Simulation summary

formula & symmetry & theory & net magnetisation per formula unit [Bohr magnetons] \\
\hline
Ba3CaSb2 & Immm & r2SCAN+rVV10 & 0.00 \\